compound & symmetry & system & method & mean hole mass in HSE06 [mₑ] \\
\hline
BeCdSn2P4 & I-4 & - & HSE06 with spin-orbit coupling where it matters, averaged at 300 K, over all directions & 0.42 \\
Cs2KSb & F-43m, no. 216 & - & HSE06 with spin-orbit coupling where it matters, averaged at 300 K & 0.98 \\
Rb2P2S6 & Immm, no. 71 & - & HSE06 with spin-orbit coupling where it matters, averaged at 300 K, over all directions & 1.15 \\
Ge5S18 & P2, no. 3 & carriers: holes & HSE06 with spin-orbit coupling where it matters, averaged at 300 K, over all directions & 1.07 \\
In2Se3 & Cmc21, no. 36 & carriers: both & HSE06 with spin-orbit coupling where it matters, averaged at 300 K, over all directions & 0.71 \\
stannite Cu2BeSnS4 & - & - & HSE06 with spin-orbit coupling where it matters, averaged at 300 K, over all directions & 0.73 \\
InS & P31m, no. 157 & carriers: holes & HSE06 with spin-orbit coupling where it matters, averaged at 300 K, over all directions & 1.07 \\